Simulation summary

We ran r2SCAN meta-GGA on U₃P₂S (space group P-3m1, no. 164) and found that its cell volume (6 atoms) is 136.6 Å³.
When MnNiAl₂ (space group P4/mmm, no. 123) is calculated with r2SCAN meta-GGA, the unit-cell volume is 102.3 Å³ and the number of formula units Z is 2.
When ScPd₅Si (space group P4/mmm, no. 123) is calculated with PET-MAD-S 1.6 (machine-learned potential), the unit cell volume is 108.6 Å³, the number of formula units Z is 1 and the volume per atom is 15.51 Å³.
We ran SevenNet-l3i5 (machine-learned potential) on BaTiAsPO8 (space group P3) and found that its unit cell volume (12 atoms) is 175.7 Å³.
When Ga2AlSbAs2 (space group I-4m2) is calculated with SevenNet-l3i5 (machine-learned potential), the volume of the conventional unit cell (12 atoms) is 307.3 Å³ and the volume per atom is 25.60 Å³.
When CsMn₃As₅O₁₉ (space group Cm, no. 8) is calculated with PBE+U, the volume of the conventional unit cell (Z = 2) is 877.0 Å³.
We ran rev-vdW-DF2 on ThO2 (space group Fm-3m) and found that its unit cell volume is 175.6 Å³ and its number of formula units Z is 4.
We ran DFT (PBEsol) on Ga₂Al₃N₅ (space group I4/mmm, no. 139) and found that its volume of the conventional unit cell is 175.1 Å³ and its number of atoms in the cell is 20.
We ran DFT (PBE) on alpha-bismuth and found that its unit-cell volume (hexagonal axes) is 220.8 Å³ and its number of atoms in the cell is 6.
When WMoSi₄ (space group C2/m, no. 12) is calculated with PET-MAD-S 1.6 (machine-learned potential), the volume of the conventional unit cell is 159.7 Å³ and the number of atoms in the cell is 12.
When Zn4S3Se (space group Pmn21) is calculated with PET-OMat-S (machine-learned potential), the unit-cell volume (16 atoms) is 336.5 Å³ and the volume per atom is 21.03 Å³.
We ran SevenNet-l3i5 (machine-learned potential) on Mg2HfGeO6 (space group R3) and found that its unit-cell volume (hexagonal axes, Z = 3) is 325.8 Å³.
When GeBiInTe₄ (space group I-4m2, no. 119) is calculated with DFT (PBE), the volume of the conventional unit cell is 460.8 Å³ and the number of formula units Z is 2.
When TmLa₂O₄I (space group P4/mmm, no. 123) is calculated with SevenNet-l3i5 (machine-learned potential), the conventional cell volume (Z = 1) is 158.8 Å³.
When La₂TiN₃H (space group Immm, no. 71) is calculated with r2SCAN meta-GGA, the volume of the conventional unit cell (14 atoms) is 192.2 Å³.
When VFeCo₄Ga₂ (space group I4₁/amd, no. 141) is calculated with r2SCAN meta-GGA, the volume of the conventional unit cell is 369.6 Å³ and the number of atoms in the cell is 32.